DFT results

* layered hexagonal MgMoN₂, pressure: 3 GPa: HSE06 calculated minimum direct energy gap 2.396 eV